At the DFT-r2SCAN level, monoclinic Mg1 Mn1 O8 W2 (P2) (parallel spin configuration) (remark: doubtful: the cell isn't fully relaxed) shows a volume of 11.2 Å³/atom.